At the PET-MAD-S 1.6 (machine-learned potential) level, Ti3Ru in Cmcm, orthorhombic shows a formation enthalpy of -0.42 eV atom⁻¹.
At the r2SCAN+rVV10 level, Fr2InBr5 in I4mm, tetragonal shows a formation enthalpy of -1.53 eV atom⁻¹.
At the r2SCAN+rVV10 level, MgS in F-43m shows a formation enthalpy of -1.64 eV atom⁻¹. When MgS (Fm-3m) is measured, the formation enthalpy is -84.39 kcal/mol (298 K).
According to r2SCAN+rVV10, In7Se10 in R32, rhombohedral has a formation enthalpy of -0.66 eV atom⁻¹.
According to DFT (r2SCAN), Rh3PdAl4 in P4/mmm, tetragonal has a formation enthalpy of -1.08 eV atom⁻¹.
According to PET-OMat-S (machine-learned potential), Ti2IrAl5 in C2/m, monoclinic has a formation enthalpy of -0.42 eV atom⁻¹.
According to DFT (r2SCAN), YTa2Ga4 in I4/mmm, tetragonal has a formation enthalpy of -0.47 eV atom⁻¹.
According to DFT (r2SCAN), CoGe2I6 in C2/m (remark: doubtful: it includes the strain energy of another functional's geometry) has a formation enthalpy of -0.44 eV atom⁻¹.
At the r2SCAN+rVV10 level, C32H40Cl4N2Pd in P-1, triclinic shows a formation enthalpy of -0.13 eV atom⁻¹.
According to optPBE-vdW, bismuth orthosilicate in I-43d, cubic (remark: doubtful: it includes the strain energy of another functional's geometry) has a formation enthalpy of -2.18 eV atom⁻¹.
According to DFT (r2SCAN), LaCu2Sn2 in C2/m, monoclinic has a formation enthalpy of -0.51 eV atom⁻¹.
According to DFT (r2SCAN), Zr5NbPd4 in P4/mmm, tetragonal has a formation enthalpy of -0.47 eV atom⁻¹.